NiCrO2 (P21/m), wavelength: 633, thickness: 10 by r²SCAN => share of sunlight that a flat surface absorbs 72 %, transmittance of daylight through a film 10 nm thick 65 %, width of the hyperbolic range of photon energy 0.00 eV, contrast of the reflectance between polarisations at 633 nm 6 points, redness a* less yellowness b* 8.0